orthorhombic kappa-gallia by r2SCAN → net moment 0.00 μB/formula unit
Ca3Y2SiS4 in C2/m by r2SCAN → magnetic moment 0.00 μB per formula unit
W2VSnSe8 in P3m1 by r²SCAN+rVV10 (remark: another spin order may be lower) → net magnetic moment 1.15 μB/formula unit
tetragonal CsKCl₂F₂ in I4mm by r2SCAN → total magnetic moment per formula unit 0.00 μ_B
cubic manganese scandium nitride Mn₃ScN₄ in Pm3̄m by r2SCAN → total magnetic moment per formula unit 3.90 μB
tetragonal niobium nickel telluride NbNi₆Te₂ in I4mm by r2SCAN → total spin moment per formula unit 0.00 μB
Cs2Mo6Se3S3 in P-3 by r²SCAN+rVV10 → total magnetic moment 0.00 μB/formula unit
rhombohedral lanthanum scandium hydride LaScH₆ in R3̄ by r²SCANh → net magnetic moment 0.00 μB per formula unit
tetragonal LiYAl₂ intermetallic in P4/mmm by r2SCAN → total moment μ_tot 0.00 μB per formula unit
cubic barium zirconium ruthenium oxide Ba₂ZrRuO₆ in Fm3̄m by PBEsol → net magnetic moment 2.0 μB/formula unit
hexagonal Rb₂VCS in P6̄m2 by RPBE (remark: another spin order may be lower) → total magnetic moment 1.57 μB per formula unit
GdRhH6 in R-3m by PBEsol+U+SOC (remark: another spin order may be lower) → magnetic moment 6.96 μB per formula unit
orthorhombic Si₅Se in Cmcm by r²SCAN+rVV10 → total magnetic moment per formula unit 0.00 μ_B
TaNbVWTe8 in Cm by LDA (remark: another spin order may be lower) → net magnetic moment 1.35 μB per formula unit
cubic Co₈Fe₄SiGe₃ in Pm3̄m by LAK → total magnetic moment per formula unit 24.00 μ_B
orthorhombic calcium cadmium phosphide Ca₂CdP₂ in Cmc2₁ by HSE06 → magnetic moment 0.00 μB/formula unit
orthorhombic CsThBr₃ClF in Pnma by r²SCAN+rVV10 → magnetic moment 0.00 μB/formula unit
orthorhombic calcium niobium oxide CaNb₂O₄ in Pbcm by HSE06 → total magnetic moment per formula unit 0.00 μ_B
trigonal lithium copper aluminum silicide LiCuAl₂Si in P3m1 by r2SCAN → magnetic moment 0.00 μB per formula unit
NiCu in C2/m by revPBE → total magnetic moment 0.21 μB/formula unit
tetragonal ScVBi intermetallic in I4/mmm by PBE → total magnetic moment 0.00 μB per formula unit
Dy3CrS6 in Pnnm by HSE06 (remark: 4f moments left out; the magnetic order is undecided) → net moment per formula unit 3.0 μB
monoclinic aluminum orthophosphate (AlPO₄) in C2/m by r²SCAN+rVV10 → total magnetic moment per formula unit 0.00 μB
tetragonal titanium vanadium nitride TiVN in P4/nmm by r2SCAN → net magnetic moment 0.00 μB/formula unit
orthorhombic vanadium tungsten rhenium boride V₂WReB₄ in Imm2 by PBE → net magnetic moment 0.00 μB per formula unit
Mg2NI in Pna21 by r2SCAN → total moment μ_tot 0.00 μB per formula unit
cubic TiCo₄Ga intermetallic in F4̄3m by LDA (VWN) → net moment per formula unit 2.10 μB
tetragonal Pb₂MnO₂Cl₂ in I4/mmm by sX-LDA (remark: another spin order may be lower) → total magnetic moment 5.00 μB/formula unit
tetragonal OsMnSn₄ intermetallic in I422 by PBEsol (remark: another spin order may be lower) → total magnetic moment 2.68 μB/formula unit
cubic silver titanium telluride Ag₃TiTe₄ in P4̄3m by r²SCAN+rVV10 → magnetic moment per formula unit 0.00 μB
orthorhombic Ta₅Co intermetallic in Cmmm by r²SCAN+rVV10 (remark: other calculations of this phase find no net moment) → total magnetic moment per formula unit 0.83 μB
TaVW in Imma by r2SCAN → magnetic moment 0.00 μB/formula unit